{"compound": "Ca3ScTiO6", "space_group": "R-3c, #167", "method": "r²SCAN", "cell volume V (hexagonal axes, 66 atoms) [Å³]": 809.8}
{"compound": "BaAg5", "space_group": "P6/mmm, #191", "method": "OFR2", "unit cell volume (Z = 1) [Å³]": 131.1}
{"compound": "HfTa", "space_group": "R-3m", "method": "PBEsol", "unit cell volume (hexagonal axes, Z = 3) [Å³]": 118.4}
{"compound": "Sc2GaAl3N6", "space_group": "Cm, #8", "method": "PBEsol", "unit cell volume (24 atoms) [Å³]": 284.3}
{"compound": "Ga4AlInN6", "space_group": "R3, #146", "method": "r²SCAN+rVV10", "cell volume (hexagonal axes) [Å³]": 424.8, "number of atoms in the cell": 36}
{"compound": "ordered Na0.25Li0.75Br", "space_group": "Pm-3m, #221", "method": "LDA", "cell volume (8 atoms) [Å³]": 162.8, "volume per atom [Å³]": 20.35}
{"compound": "CuAlGeSiP4", "space_group": "Pc, #7", "method": "r²SCAN", "volume of the conventional unit cell (Z = 2) [Å³]": 303.2}
{"compound": "TiNF", "space_group": "Pmmn", "method": "HSE06", "unit cell volume [Å³]": 75.96, "number of atoms in the cell": 6}
{"compound": "ordered Al2Hf0.5Ti0.5O5", "space_group": "Amm2, #38", "method": "MACE-MPA-0+D3(BJ) (machine-learned potential)", "volume of the conventional unit cell [Å³]": 341.5, "number of atoms in the cell": 32}
{"compound": "ScInO3", "space_group": "I4/mcm, #140", "method": "PBE", "unit cell volume (Z = 4) [Å³]": 261.7}
{"compound": "Sc4HfNi5", "space_group": "P4/mmm, #123", "method": "PBEsol", "conventional cell volume [Å³]": 153.5, "number of formula units Z": 1}
{"compound": "Mn4Ta2O9", "space_group": "P-3c1, #165", "method": "r²SCAN+U", "unit cell volume [Å³]": 352.2, "number of formula units Z": 2, "volume per atom [Å³]": 11.74}